Simulation summary

Crystal & Space group & System & Functional & Strength per volume of all the infrared lines between 50 and 140 cm⁻¹ [km/mol per Å³] & Highest vibration at Γ, without the longitudinal shift [cm⁻¹] \\
\hline
rhombohedral Li4LuSc3C2O4 & R-3m & window: 50 140 & r2SCAN & 0.00 & 709 \\